1. orthorhombic ScAlN2(100) [wurtzite (11-20)] covered by hexagonal K3P(10-10): r²SCAN+rVV10 with HSE06 band edges valence band lineup (K3P measured from ScAlN2) 2.03 eV, conduction band lineup (K3P measured from ScAlN2) -1.31 eV
2. rhombohedral Ga2O3(0001) covered by rhombohedral AlF3(0001), coincidence cell 3: r²SCAN+rVV10 with HSE06 band edges valence band lineup (AlF3 measured from Ga2O3) -3.31 eV, conduction band lineup (AlF3 measured from Ga2O3) 2.80 eV
3. tetragonal SnO2(110) covered by orthorhombic Ca2SnO4(101): r²SCAN+rVV10 with HSE06 band edges valence band lineup (Ca2SnO4 measured from SnO2) 1.48 eV, conduction band lineup (Ca2SnO4 measured from SnO2) 3.10 eV
4. R-3c Fe2O3(01-12) on P3121 AlPO4(10-10), fit 2: r²SCAN+rVV10 with HSE06 band edges valence band lineup (Fe2O3 measured from AlPO4) 4.24 eV, conduction band lineup (Fe2O3 measured from AlPO4) -0.160 eV
5. tetragonal AgInS2(110) covered by cubic Ge(110): r²SCAN+rVV10 with dielectric-dependent hybrid r²SCAN band edges (remark: not checked against measurements) valence band lineup (Ge measured from AgInS2) 1.48 eV, conduction band lineup (Ge measured from AgInS2) 0.34 eV
6. trigonal BaMg2As2(0001) covered by cubic Na2S(111): r²SCAN+rVV10 with HSE06 band edges valence band lineup (Na2S measured from BaMg2As2) -1.88 eV, conduction band lineup (Na2S measured from BaMg2As2) 0.136 eV
7. wurtzite-derived Mg2PN3(100) covered by trigonal GeO2(10-10): r²SCAN+rVV10 with HSE06 band edges valence band lineup (GeO2 measured from Mg2PN3) -0.80 eV, conduction band lineup (GeO2 measured from Mg2PN3) -0.52 eV
8. cubic Ca3BiN(110) covered by antifluorite Na2Te(110): r²SCAN+rVV10 with HSE06 band edges valence band lineup (Na2Te measured from Ca3BiN) -2.34 eV, conduction band lineup (Na2Te measured from Ca3BiN) -0.325 eV
9. rhombohedral GeTe(11-20) covered by cubic Ca3BiN(110): r²SCAN+rVV10 with HSE06 band edges valence band lineup (Ca3BiN measured from GeTe) 0.62 eV, conduction band lineup (Ca3BiN measured from GeTe) 0.62 eV
10. P3121 GeO2(10-10) on Cmcm Ta3N5(001), fit 2: r²SCAN+rVV10 with HSE06 band edges valence band lineup (GeO2 measured from Ta3N5) -2.49 eV, conduction band lineup (GeO2 measured from Ta3N5) 0.710 eV
11. zinc-blende ZnTe(110) covered by cubic CsF(100), coincidence cell 2: r²SCAN+rVV10 with HSE06 band edges valence band lineup (CsF measured from ZnTe) -1.50 eV, conduction band lineup (CsF measured from ZnTe) 3.81 eV
12. monoclinic Cu2GeS3(010) covered by cubic Y2Ti2O7(110): r²SCAN+rVV10 with HSE06 band edges valence band lineup (Y2Ti2O7 measured from Cu2GeS3) -2.07 eV, conduction band lineup (Y2Ti2O7 measured from Cu2GeS3) 1.20 eV
13. tetragonal Ga2AsP(001) [zincblende (100)] covered by monoclinic HfSe3(001): r²SCAN+rVV10 with HSE06 band edges valence band lineup (HfSe3 measured from Ga2AsP) -0.40 eV, conduction band lineup (HfSe3 measured from Ga2AsP) -1.33 eV
14. P-4m2 AlInAs2(100) [zincblende (110)] on P-4m2 InGaP2(112) [zincblende (110)], fit 4: r²SCAN+rVV10 (remark: not checked against measurements) valence band lineup (AlInAs2 measured from InGaP2) 0.26 eV, conduction band lineup (AlInAs2 measured from InGaP2) 0.01 eV
15. Fm-3m SrCl2(110) on Fm-3m Mg2Sn(110), fit 2: r²SCAN+rVV10 with HSE06 band edges valence band lineup (SrCl2 measured from Mg2Sn) -5.96 eV, conduction band lineup (SrCl2 measured from Mg2Sn) 0.650 eV
16. tetragonal CdSiAs2(110) covered by chalcopyrite MgGeAs2(110), coincidence cell 2: r²SCAN+rVV10 (remark: this method missed its lab check) valence band lineup (MgGeAs2 measured from CdSiAs2) -0.04 eV, conduction band lineup (MgGeAs2 measured from CdSiAs2) 0.06 eV